1. La3S2Sn (#71): r²SCAN+rVV10 interband imaginary permittivity ε″ at 0.5 eV 9.4, interband imaginary permittivity ε″ at 0.75 eV 7.7, interband imaginary permittivity ε″ at 1 eV 12, interband imaginary permittivity ε″ at 1.25 eV 10, interband imaginary permittivity ε″ at 1.5 eV 9.3, interband imaginary permittivity ε″ at 2 eV 8.7